First-principles data

formula  symmetry  theory  net magnetic moment per formula unit [μB]
Y2Co2Cu  Immm  PBEsol  0.34